Calculated properties

DFT (r2SCAN) predicts that the (311) surface of TlBa2SbO6 (Fm-3m) has a specific surface energy of 1.04 J m⁻².

DFT (r2SCAN) predicts that the Ba₈IrPtAu₂ (101̄) surface (P2/m, no. 10) (top layer 2 Ba, then 2 Ba and IrPtAu₂) has a specific surface energy of 0.37 J m⁻².

DFT (r2SCAN) gives the V₉O₁₇ (001) surface (P1̄, no. 2) (top layer O, then V₂O, O and O) a specific surface energy of 1.22 J m⁻².

r2SCAN+rVV10 gives the CrPdAs (010) surface (Pnma, no. 62) (7.5 Å film) a specific surface energy of 1.50 J m⁻².

r2SCAN+rVV10 predicts that the BaLa₂ZnO₅ (112) surface (I4/mcm, no. 140) (remark: may be polar) has a specific surface energy of 1.56 J m⁻².

DFT (r2SCAN) gives the ilmenite-type ZnSiO₃ (0001) surface (R3̄, no. 148) (top layer Zn, then 3 O) a specific surface energy of 0.69 J m⁻².

DFT (r2SCAN) gives the PbSb2O6-type SrSb₂O₆ (101̄0) surface (top layer half a layer of SrO₂, then Sb) a specific surface energy of 1.33 J m⁻².

DFT (r2SCAN) predicts that the CuZn₂Au₃Si₂Te₈ (102) surface (P4̄, no. 81) has a specific surface energy of 0.30 J m⁻².